Crystal	Space group	Method	E_form [eV per atom]
indium niobate	P2/c	HSE06	-2.33